Calculated properties

LDA predicts that Ga5P3As2 (space group R3m, No. 160) has a conventional cell volume (hexagonal axes, 30 atoms) of 620.5 Å³. r²SCAN gives Zr2AlAs (space group Amm2, No. 38) a unit cell volume of 151.0 Å³ and a number of formula units Z of 2. MACE-MPA-0 (machine-learned potential) gives Cr3Ge (space group Pm-3n, No. 223) a unit cell volume of 96.55 Å³, a number of atoms in the cell of 8 and a volume per atom of 12.07 Å³. r²SCAN predicts that CaNi4Ga (space group Cmmm, No. 65) has a cell volume V (12 atoms) of 166.6 Å³.